r²SCAN run on PtLaSr [No. 62] finished: cell volume V (12 atoms) = 363.5 Å³
MACE-MPA-0 (machine-learned potential) run on TiZr5N6 [No. 12] finished: cell volume V = 284.8 Å³, number of atoms in the cell = 24
r²SCAN run on LaO2 [No. 71] finished: cell volume V = 198.2 Å³, number of atoms in the cell = 12
PBEsol run on Sc6InN7 [C2/m] finished: cell volume V (Z = 2) = 317.7 Å³